At the r2SCAN level, rock-salt holmium monosulfide shows a cell volume of 163.9 Å³, a number of formula units Z of 4 and a volume per atom of 20.49 Å³.
According to PBEsol, NbRh2Zn (Immm) has a volume of the unit cell of 115.3 Å³ and a number of atoms in the cell of 8.
According to PBEsol, YCo2Ge (Cmcm) has a cell volume V (Z = 4) of 249.4 Å³.
According to mBEEF, KMgSb (P4/nmm) has a cell volume (6 atoms) of 192.2 Å³.
According to PBE, Na2BeGeO4 (I-4) has a volume of the unit cell of 185.6 Å³, a number of formula units Z of 2 and a volume per atom of 11.60 Å³.
According to HISS, ZrTa3Nb4 (P4/mmm) has a unit-cell volume of 148.6 Å³ and a number of formula units Z of 1.
According to PET-OMat-S (machine-learned potential), ZrO2 (Pca21) has a unit cell volume (12 atoms) of 139.2 Å³.
According to PBEsol, Hf3TiN4 (Pm-3m) has a unit cell volume of 87.26 Å³, a number of formula units Z of 1 and a volume per atom of 10.91 Å³.
At the r2SCAN level, Ga2GeSe (I-42d) shows a unit cell volume (16 atoms) of 380.5 Å³ and a volume per atom of 23.78 Å³.
At the r2SCAN level, Mn6Ga2SnSi3 (Cmmm) (remark: doubtful: it relaxed to a cell whose proportions differ from the given one's by over 8%) shows a unit cell volume (24 atoms) of 328.0 Å³.
According to MACE-MPA-0 (machine-learned potential), YGa2Al3N6 (Cm) has a unit-cell volume (24 atoms) of 289.2 Å³.
At the PBE level, GeY2S4 (I-4m2) shows a unit cell volume of 332.7 Å³, a number of atoms in the cell of 14 and a volume per atom of 23.77 Å³.
According to r2SCAN+U+rVV10, LiVCl3 (P-31m) has a conventional cell volume of 197.2 Å³ and a number of atoms in the cell of 10.
According to MACE-MPA-0 (machine-learned potential), CuAl (Pm-3m) has a cell volume (Z = 1) of 26.45 Å³ and a volume per atom of 13.23 Å³.
According to r2SCAN, TiTaCN (R3m) has a cell volume V (hexagonal axes, Z = 3) of 125.3 Å³ and a volume per atom of 10.44 Å³.
At the PBEsol level, B20 AuBe shows a conventional cell volume (8 atoms) of 101.1 Å³ and a volume per atom of 12.64 Å³.